crystal, symmetry, method, result
Cs₂NaAlF₆, Fm3̄m, HSE06 hybrid DFT, cell volume 649.6 Å³; number of atoms in the cell 40
Zn2Cr4SeS7, R3m, r2SCAN meta-GGA, "cell volume (hexagonal axes, 42 atoms) 765.2 Å³"